LDA gives ordered AlSb0.75P0.25 (space group No. 215) a mixing energy relative to AlSb and AlP in the F-43m structure of 47.07 meV atom⁻¹. a learned potential, quasi-harmonic to first order, on a structure that the potential relaxed and DFT didn't predicts that MgZn12 (space group No. 139) has an orientationally averaged coefficient of linear thermal expansion α at 300 K from a machine-learned interatomic potential of 29.8 ppm/K, an average Grüneisen parameter at 300 K from a machine-learning potential of 2.45, a thermal pressure coefficient αK_T at 300 K (MLIP) of 6.29 MPa/K, a MLIP-predicted coefficient of thermal expansion αa at 300 K of 32.8 ppm/K, a linear thermal expansion coefficient along the b axis at 300 K from a machine-learned potential of 32.8 ppm/K and an αc (300 K, MLIP) of 23.9 ppm/K. PBEsol predicts that hexagonal close-packed zinc (at 5 gigapascals) has a resistivity–mean free path product in the basal plane of 10.38 10⁻¹⁶ Ω m² and a (ρλ)_c of 7.084 10⁻¹⁶ Ω m². LDA predicts that a 2D sheet of scandium chloride (ScCl3) (space group No. 148) (1-layer-thick film) has a cleavage energy of 0.16 J m-2. PBE+D3(BJ) predicts that α-quartz germania (0001) (space group No. 154) (film thickness 7.5 Å) has a surface electron affinity χ of 5.02 eV. SevenNet-0 (machine-learned potential) gives Na2Zn (space group No. 140) a lowest zone-center optical phonon frequency (negative if imaginary) of 73.26 cm^-1. r2SCAN+rVV10 predicts that a 2D sheet of graphite (carbon) (space group No. 194) (1-layer-thick film) has a cleavage energy of 0.36 J m-2. DD-r2SCANH with spin-orbit coupling gives La2CdGeO6 (space group R-3) a DD-r2SCANH minimum direct gap minus fundamental gap of 0.02 eV.